DFT results

formula & symmetry & functional & result & measured \\
\hline
rhombohedral ordered SrSe$_{0.5}$S$_{0.5}$ & R-3m, no. 166 & Boltzmann equation in r2SCAN+rVV10 & fraction of the phonon thermal conductivity carried by interband tunneling at room temperature (r2SCAN BTE) 0.90 %; max/min LTC anisotropy at room temperature (DFT-r2SCAN + BTE) 1.03; minimum principal component of κ$_{ph}$(300 K) from the BTE at the r²SCAN level 8.29 W/mK; average phonon linewidth-to-frequency ratio at room temperature from the Boltzmann transport equation with r2SCAN 0.92 %; direction-averaged lattice contribution to the thermal conductivity at room temperature from Boltzmann transport theory at the r2SCAN level 8.37 W/mK & - \\
14H-silicon carbide & - & Boltzmann equation in r2SCAN & fraction of the phonon thermal conductivity carried by interband tunneling at room temperature (r2SCAN BTE) 0.52 %; average phonon linewidth-to-frequency ratio at room temperature from the Boltzmann transport equation with r2SCAN 0.14 %; orientationally averaged κ$_{lat}$ at room temperature from r2SCAN 339.11 W/mK & SiC (6H, P63mc): thermal conductivity 500 W/(m K) (300 K) \\
orthorhombic distrontium silicide & Pnma, no. 62 & Boltzmann equation in r2SCAN & fraction of the phonon thermal conductivity carried by interband tunneling at room temperature (r2SCAN BTE) 8.79 %; max/min LTC anisotropy at room temperature (DFT-r2SCAN + BTE) 1.19; minimum principal component of κ$_{ph}$(300 K) from the BTE at the r²SCAN level 1.39 W/mK; average phonon linewidth-to-frequency ratio at room temperature from the Boltzmann transport equation with r2SCAN 2.20 %; orientationally averaged κ$_{lat}$ at room temperature from r2SCAN 1.5 W/mK & - \\
tetragonal MgZnSi$_{2}$P$_{4}$ & I-4, no. 82 & Boltzmann equation in r2SCAN & fraction of the phonon thermal conductivity carried by interband tunneling at room temperature (r2SCAN BTE) 0.57 %; max/min LTC anisotropy at room temperature (DFT-r2SCAN + BTE) 1.01; minimum principal component of κ$_{ph}$(300 K) from the BTE at the r²SCAN level 19.36 W/mK; average phonon linewidth-to-frequency ratio at room temperature from the Boltzmann transport equation with r2SCAN 0.70 %; orientationally averaged κ$_{lat}$ at room temperature from r2SCAN 19.4 W/mK & - \\
trigonal Mg$_{2}$HgF$_{6}$ & P-31m, no. 162 & Boltzmann equation in r2SCAN & fraction of the phonon thermal conductivity carried by interband tunneling at room temperature (r2SCAN BTE) 8.00 %; max/min LTC anisotropy at room temperature (DFT-r2SCAN + BTE) 1.28; minimum principal component of κ$_{ph}$(300 K) from the BTE at the r²SCAN level 3.80 W/mK; average phonon linewidth-to-frequency ratio at room temperature from the Boltzmann transport equation with r2SCAN 2.70 %; orientationally averaged κ$_{lat}$ at room temperature from r2SCAN 4.51 W/mK & - \\
lakargiite (calcium zirconate) & - & Boltzmann equation in r2SCAN & fraction of the phonon thermal conductivity carried by interband tunneling at room temperature (r2SCAN BTE) 15.46 %; max/min LTC anisotropy at room temperature (DFT-r2SCAN + BTE) 1.15; minimum principal component of κ$_{ph}$(300 K) from the BTE at the r²SCAN level 3.98 W/mK; average phonon linewidth-to-frequency ratio at room temperature from the Boltzmann transport equation with r2SCAN 2.85 %; direction-averaged lattice contribution to the thermal conductivity at room temperature from Boltzmann transport theory at the r2SCAN level 4.34 W/mK; mean phonon thermal conductivity κ$_{ph}$ at room temperature and 20 nm grain size calculated with the r2SCAN functional 2.5 W/mK & thermal conductivity 4.6 W/(m K) (commercial dielectric ceramic grade) \\
rhombohedral ordered ZnSe$_{0.8}$S$_{0.2}$ & R3m, no. 160 & Boltzmann equation in r2SCAN+rVV10 & fraction of the phonon thermal conductivity carried by interband tunneling at room temperature (r2SCAN BTE) 1.00 %; max/min LTC anisotropy at room temperature (DFT-r2SCAN + BTE) 1.17; minimum principal component of κ$_{ph}$(300 K) from the BTE at the r²SCAN level 13.65 W/mK; average phonon linewidth-to-frequency ratio at room temperature from the Boltzmann transport equation with r2SCAN 1.40 %; isotropically averaged lattice contribution to the thermal conductivity at room temperature (vdW-corrected r2SCAN) 15.2 W/mK & - \\
cubic In$_{4}$GeSe$_{4}$ & Pa-3, no. 205 & Boltzmann equation in r2SCAN & fraction of the phonon thermal conductivity carried by interband tunneling at room temperature (r2SCAN BTE) 5.91 %; max/min LTC anisotropy at room temperature (DFT-r2SCAN + BTE) 1.00; minimum principal component of κ$_{ph}$(300 K) from the BTE at the r²SCAN level 2.85 W/mK; average phonon linewidth-to-frequency ratio at room temperature from the Boltzmann transport equation with r2SCAN 0.97 %; orientationally averaged κ$_{lat}$ at room temperature from r2SCAN 2.85 W/mK & - \\